compound, space group, method, result
Ca2SnPBr3, P4/mmm, MS2, volume of the unit cell 206.2 Å³; number of formula units Z 1
NbMoS4, P-6m2, LDA, volume of the unit cell 105.2 Å³; number of atoms in the cell 6; volume per atom 17.54 Å³